FeRh₂Cu₂ [R3̄m]
functional: r2SCAN
convex hull distance ΔE_hull: 98 meV atom⁻¹
cohesive energy of the solid: 4.68 eV/atom
D(EF): 0.59 per eV per atom
bare electronic specific heat coefficient γ: 6.90 mJ/(mol K²)
theoretical density: 10.11 g cm⁻³

Sc5Ni2Ga5 [C2/m]
functional: r2SCAN
convex hull distance ΔE_hull: 34 meV atom⁻¹
cohesive energy of the solid: 4.29 eV/atom
D(EF): 0.71 per eV per atom
bare electronic specific heat coefficient γ: 20.2 mJ/(mol K²)
theoretical density: 5.51 g cm⁻³